r2SCAN run on Mo2O6V in #136 finished: density = 5.89 g/cm³, energy above competing phases = 29 meV/atom, cohesive energy = 5.93 eV/atom
MS2 run on BaYAlTiO6 in Pc finished: density = 5.79 g/cm³
r2SCAN run on Ag8Pd in #164 finished: density = 10.52 g/cm³, mean distance to the nearest neighbour = 2.867 Å, lattice constant a = 2.892 Å, lattice constant c = 21.12 Å, mean distance from the Pd site to its 12 nearest neighbours = 2.855 Å
LDA run on IrLu2Rh in #225 finished: density = 15.23 g/cm³, energy above competing phases = -8 meV/atom, states at Fermi level = 0.33 per eV per atom
r2SCAN run on Cr3GaMn2Se8 in #166 finished: density = 5.27 g/cm³, energy above competing phases = 33 meV/atom, cohesive energy = 3.70 eV/atom
r2SCAN run on CaCo3C in Pm-3m finished: density = 6.32 g/cm³, energy above competing phases = 310 meV/atom, cohesive energy = 4.56 eV/atom, states at Fermi level = 0.41 per eV per atom
a learned potential run on amorphous Si63Y19Mg18 oxynitride with 36% N finished: density = 3.307 g/cm³, number density = 79.972 atoms/nm³, mean coordination of the cations = 4.622
r2SCAN run on As6O24SrZr4 in #148 finished: density = 3.80 g/cm³, energy above competing phases = -4 meV/atom, cohesive energy = 5.47 eV/atom
r2SCAN+U+rVV10 run on CCo9F9Mg3NO39Si16 in #1 finished: density = 2.88 g/cm³, energy above competing phases = 49 meV/atom
r2SCAN run on half-Heusler AsIrZr finished: density = 10.37 g/cm³, energy above competing phases = -44 meV/atom, cohesive energy = 6.29 eV/atom
r2SCAN+rVV10 run on glassy Ta0.8Y0.14Al0.06Ox (remark: a learned potential made the glass) finished: density = 7.19 g/cm³
PBEsol run on C13MnTi15 in #160 finished: density = 4.93 g/cm³, energy above competing phases = 55 meV/atom, states at Fermi level = 0.43 per eV per atom
r2SCAN run on μ-Fe7Nb6 in #166 finished: density = 8.37 g/cm³, energy above competing phases = -6 meV/atom, cohesive energy = 5.51 eV/atom, states at Fermi level = 0.80 per eV per atom
r2SCAN+rVV10 run on glassy silicon calcium barium oxynitride (Si0.7Ca0.24Ba0.06O0.406N0.863) (remark: a learned potential made the glass) finished: density = 3.17 g/cm³
PBEsol run on B4Mn2Nb in #71 finished: density = 6.780 g/cm³, mean distance to the nearest neighbour = 1.963 Å, lattice constant a = 3.017 Å, lattice constant b = 3.120 Å, lattice constant c = 12.80 Å, mean distance from the Mn site to its 6 nearest neighbours = 2.180 Å
r2SCAN+rVV10 run on Ba3Bi2N2Sr3 in #194 finished: density = 6.06 g/cm³, energy above competing phases = 11 meV/atom, cohesive energy = 3.81 eV/atom
r2SCAN run on NbRe in #65 finished: density = 14.37 g/cm³, energy above competing phases = 151 meV/atom, cohesive energy = 7.10 eV/atom, states at Fermi level = 0.53 per eV per atom; vs experimental value: Nb0.5Re0.5 (alloy, σ, P42/mnm): density 14.4 g/cm³
LDA run on K2ZrGe2O7 in C2/c finished: density = 4.29 g/cm³, energy above competing phases = -21 meV/atom
r2SCAN run on Al2FeGe in #129, no spin finished: density = 5.32 g/cm³, cohesive energy = 3.97 eV/atom, states at Fermi level = 0.112 per eV per atom
r2SCAN run on CdCuIn4 in #124 finished: density = 7.92 g/cm³, cohesive energy = 2.43 eV/atom, states at Fermi level = 0.38 per eV per atom
PBEsol run on ScMnIr in Imma finished: density = 10.62 g/cm³, mean distance to the nearest neighbour = 2.591 Å, lattice constant a = 4.749 Å, lattice constant b = 5.340 Å, lattice constant c = 7.202 Å, mean distance from the Sc site to its 16 nearest neighbours = 3.002 Å
r2SCAN run on BaPtZnIn2 in P4/nmm finished: density = 8.32 g/cm³
r2SCAN+U run on Mn2TaMoO6 in R3 finished: density = 6.76 g/cm³, energy above competing phases = 21 meV/atom
r2SCAN+rVV10 run on As3Ge2Sn in #12 finished: density = 5.38 g/cm³, energy above competing phases = 30 meV/atom, cohesive energy = 3.50 eV/atom
r2SCAN+rVV10 run on amorphous As14Se59Te27 finished: density = 4.790 g/cm³, Young's modulus = 15.227 GPa, mean coordination = 2.217, mean bond length = 2.519 Å
r2SCAN run on CuMn2OTi3 in #44 finished: density = 6.14 g/cm³, cohesive energy = 4.81 eV/atom, states at Fermi level = 0.65 per eV per atom
r2SCAN+rVV10 run on RhSbSe in #198 finished: density = 8.46 g/cm³, energy above competing phases = -133 meV/atom, cohesive energy = 4.42 eV/atom; vs experimental value: density 8.56 g/cm³ (pyrite type, 298 K, ordered, X-ray density)
r2SCAN+rVV10 run on amorphous Hf59Nb29Y12 oxide (remark: a learned potential made the glass) finished: density = 7.39 g/cm³
r2SCAN run on CoMgSb in #216 finished: density = 6.292 g/cm³, mean distance to the nearest neighbour = 2.600 Å, lattice constant a = 6.004 Å, mean distance from the Co site to its 8 nearest neighbours = 2.600 Å
r2SCAN+rVV10 run on zirconium monosulfide (ZrS) in #194 finished: density = 5.82 g/cm³, energy above competing phases = 103 meV/atom, cohesive energy = 6.33 eV/atom, states at Fermi level = 0.41 per eV per atom
r2SCAN run on Zn5S3Te2 in Imm2 finished: density = 4.929 g/cm³, mean distance to the nearest neighbour = 2.391 Å, lattice constant a = 4.023 Å, lattice constant b = 20.20 Å, lattice constant c = 5.624 Å, mean distance from the Zn site to its 4 nearest neighbours = 2.465 Å
r2SCAN run on Mo4O12Sr3 in #229 finished: density = 5.73 g/cm³, energy above competing phases = 45 meV/atom, cohesive energy = 5.84 eV/atom, states at Fermi level = 0.15 per eV per atom